AlNi2Y2 in Immm by PBEsol+DMFT → electronic specific-heat coefficient γ 8.960 mJ/(mol K²)
cubic niobium(IV) carbide (NbC), +1.8% shear deformation between [110] and [001] by PBEsol+DMFT → electronic specific-heat coefficient γ 1.850 mJ/(mol K²); vs measured: unstrained NbC (Fm-3m): Sommerfeld coefficient 2.84 mJ/(mol K²) (nearly stoichiometric, composition closest to 1:1)
Al4Cu3Co in P4/mmm by PBEsol+DMFT → electronic specific-heat coefficient γ 8.560 mJ/(mol K²)
NiGeSe2 in P4/nmm by PBEsol+DMFT → electronic specific-heat coefficient γ 4.832 mJ/(mol K²)